Simulation summary

When AgPtSbO6 [P-31c] is calculated with r2SCAN, the field gradient Vzz (Ag) is 1.13 ×10²¹ V/m², the field gradient's asymmetry (Ag) is 0.00, the field gradient Vzz (Sb) is 7.27 ×10²¹ V/m², the field gradient's asymmetry (Sb) is 0.00, the quadrupole coupling size (Sb) is 95.5 MHz and the highest NQR line (Sb) is 28.6 MHz.

We ran r2SCAN on Sc6PSe2S3 [C2/m] and found that its absorption of a small sphere in water (400 to 700 nm) is 30 μm²/μm³ and its absorption of a small sphere in water (700 to 1350 nm) is 12 μm²/μm³.